Simulation summary

Crystal & Space group & Functional & Intensity reflection coefficient at 450 nm [%] & Intensity reflection coefficient at 550 nm [%] & Intensity reflection coefficient at 633 nm [%] & Intensity reflection coefficient at 650 nm [%] \\
\hline
SrAg2Al2 & P4/nmm & r2SCAN meta-GGA & 64 & 71 & 74 & 73 \\
YbPtSi & Pnma, orthorhombic & r2SCAN meta-GGA & 41 & 47 & 49 & 51 \\
YNiPdIn & F-43m, cubic & r2SCAN meta-GGA & 39 & 62 & 59 & 58 \\
PtAg5 & Cmmm, orthorhombic & r2SCAN meta-GGA & 57 & 59 & 67 & 69 \\